Q: What does HSE06+D3 give for HgCl (I4/mmm)?
A: The conventional cell volume is 230.7 Å³ and the number of atoms in the cell is 8.